Task: estimate the WC result for FeCoGa [#107].
Answer: unit cell volume (6 atoms) 70.44 Å³

Task: estimate the DFT (LDA) result for Pb3Sn2SeTe4 [I4/mmm].
Answer: unit-cell volume 609.0 Å³, number of formula units Z 2 and volume per atom 30.45 Å³